Calculated properties

Within r2SCAN meta-GGA, Ca3Y3MnS8 (R-3m) (remark: metallic, and in good metals electrons carry most of the heat) is found to have a ratio of bulk modulus to shear modulus of 1.59, a longitudinal speed of sound of 6.11 km s⁻¹, a shear-wave speed cs of 3.58 km s⁻¹, a Debye velocity of 3.97 km s⁻¹, a T_Debye of 415 K and a minimum lattice thermal conductivity of 0.91 W/mK.
Fe₂NiGa (F-43m) was studied in r2SCAN meta-GGA (remark: metallic, and in good metals electrons carry most of the heat), where its ratio of bulk modulus to shear modulus equals 2.13, its longitudinal speed of sound equals 5.83 km s⁻¹, its shear-wave speed cs equals 3.13 km s⁻¹, its Debye velocity equals 3.50 km s⁻¹, its T_Debye equals 458 K and its minimum lattice thermal conductivity equals 1.3 W/mK.
Ba₂BiFeS₅ (Pnma) was studied in r2SCAN+rVV10, where its ratio of bulk modulus to shear modulus equals 1.73, its longitudinal speed of sound equals 3.61 km s⁻¹, its shear-wave speed cs equals 2.06 km s⁻¹, its Debye velocity equals 2.29 km s⁻¹, its T_Debye equals 229 K and its minimum lattice thermal conductivity equals 0.49 W/mK.
Sr₃Ga₂P₄ (Pnnm) was studied in r2SCAN+rVV10, where its ratio of bulk modulus to shear modulus equals 1.53, its longitudinal speed of sound equals 4.98 km s⁻¹, its shear-wave speed cs equals 2.94 km s⁻¹, its Debye velocity equals 3.26 km s⁻¹, its T_Debye equals 333 K and its minimum lattice thermal conductivity equals 0.71 W/mK.
Within r2SCAN meta-GGA, Zr₃Rh₂PtAl₃ (P-62m) (remark: metallic, and in good metals electrons carry most of the heat) is found to have a ratio of bulk modulus to shear modulus of 2.87, a longitudinal speed of sound of 5.43 km s⁻¹, a shear-wave speed cs of 2.65 km s⁻¹, a Debye velocity of 2.98 km s⁻¹, a T_Debye of 342 K and a minimum lattice thermal conductivity of 0.89 W/mK.
Within r2SCAN meta-GGA, Sr2Ru2As2N (C2/m) (remark: metallic, and in good metals electrons carry most of the heat) is found to have a ratio of bulk modulus to shear modulus of 1.94, a longitudinal speed of sound of 4.63 km s⁻¹, a shear-wave speed cs of 2.56 km s⁻¹, a Debye velocity of 2.85 km s⁻¹, a T_Debye of 314 K and a minimum lattice thermal conductivity of 0.74 W/mK.
Within r2SCAN meta-GGA, Ti₂IrB₂ (P4/mbm) (remark: metallic, and in good metals electrons carry most of the heat) is found to have a ratio of bulk modulus to shear modulus of 1.33, a longitudinal speed of sound of 7.49 km s⁻¹, a shear-wave speed cs of 4.58 km s⁻¹, a Debye velocity of 5.06 km s⁻¹, a T_Debye of 676 K and a minimum lattice thermal conductivity of 1.9 W/mK.
Within r2SCAN meta-GGA, Nb₂Co₂Au (P4/mbm) (remark: metallic, and in good metals electrons carry most of the heat) is found to have a ratio of bulk modulus to shear modulus of 2.08, a longitudinal speed of sound of 5.30 km s⁻¹, a shear-wave speed cs of 2.87 km s⁻¹, a Debye velocity of 3.20 km s⁻¹, a T_Debye of 389 K and a minimum lattice thermal conductivity of 1.0 W/mK.